Simulation summary

Within r2SCAN+rVV10, C16H9ClO4 (P-1, triclinic) is found to have a field gradient Vzz (Cl) of 34.2 ×10²¹ V/m², a field gradient's asymmetry (Cl) of 0.12, a quadrupole coupling size (Cl) of 67.6 MHz and a highest NQR line (Cl) of 33.9 MHz. Within r2SCAN+DMFT at 600 K with J = 0.3 eV and a fixed double counting, Ta2VFe2CoSb3 (P3m1, trigonal) (j: 0.3, double counting: fixed, bands: r2scan, kelvin: 600) is found to have a magnetic ions' share of the states at the poorer edge of the gap by DMFT, taken as 0 if there is no gap or a wide band sets it of 0.00 %.